Simulation summary

[r²SCAN+rVV10] scandium oxybromide (space group R-3m, no. 166): ΔEf = -3.07 eV per atom
[HSE06] RuPt (space group P4/mmm), +6.75% shear strain between [100] and [001]: lowest zone-center optical phonon frequency (negative if imaginary) = 130.2 cm^-1
[r²SCAN+rVV10 shifted to the HSE06 gap] Rb4OIBr (space group Cmcm, no. 63): theoretical absorption threshold measured from the band-gap energy = 0.61 eV, direct optical absorption onset E_onset at 10 μm⁻¹ = 5.59 eV, direct absorption coefficient at 589 nm = 0.56 per μm, ideal solar cell efficiency for a 0.5 μm thick absorber with direct absorption only = 12.9 %
[r²SCAN+rVV10 with HSE06 band edges] magnesium mercury selenide Mg3HgSe4 (space group P-43m, no. 215), magnesium vacancy defect (Vac_Mg): unpaired-spin count for q = +3 = 1, unpaired-spin count for q = +2 = 0.00, unpaired-spin count for q = 0 = 0.00, unpaired-spin count for q = -1 = 1, unpaired-spin count for q = -2 = 0.00
[r²SCAN+rVV10 with HSE06 band edges] rubidium antimonide RbSb2 (space group C2/m, no. 12), selenium on the antimony site (Se_Sb), on the 4i (0.43, 0, 0.18) site: transition level ε(0/+) measured from the VBM = 0.22 eV, donor ionization energy (0/+) = 0.66 eV, acceptor ionization energy (-/0) = 0.37 eV, transition level ε(-/0) measured down from the CBM = 0.51 eV
[r2SCAN] yttrium palladium copper phosphide Y2Pd4CuP3 (space group P-4m2, no. 115): maximum ρλ over the transport axes = 39.4 ×10⁻¹⁶ Ω m²
[r2SCAN] Mg2RuIn2Ga intermetallic (space group C2/m, no. 12): density of states within about 0.4 eV of the Fermi energy = 0.403 states/eV per atom, maximum zone-centre phonon frequency ω_max of the modelled cell = 277.4 cm^-1
[r²SCAN+rVV10 shifted to the HSE06 gap] VF5 (space group P21): refractive index at 589 nm nearly normal to the ab plane = 1.75, refractive index at 589 nm in a direction 3° from the a axis = 1.78, index of refraction along b at a wavelength of 589 nm = 1.84
[EAM (force field)] TiMo5 intermetallic (space group Cmmm, no. 65): lowest zone-center optical phonon frequency (negative if imaginary) = 159.3 cm^-1
[PBEsol] hafnium iridium boride HfIr2B2 (space group I4/mmm, no. 139): bulk elastic modulus = 290 GPa
[r²SCAN+U] double perovskite CaMnTi2O6 (space group P42mc, no. 105), temperature: 300 K: median mean free path (MFP) of heat-conducting phonons = 19 nm, median vg (heat carriers) = 4.1 km/s, median phonon lifetime (heat-carrying modes) = 5.2 ps
[r2SCAN] Ca4PdAg3 intermetallic (space group P4/mmm, no. 123): ⟨q_Bader⟩(Ca) = 1.34 e, ⟨q_Bader⟩(Pd) = -1.50 e, ⟨q_Bader⟩(Ag) = -1.28 e